Computed values

HSE12s predicts that HfZr2Pt3Ni3Zn3 (Imm2) (remark: doubtful: the cell and its end members may not have kept one structure) has an alloy formation enthalpy from the F-43m parent compounds HfPtNiZn and ZrPtNiZn of 0.069 meV atom⁻¹.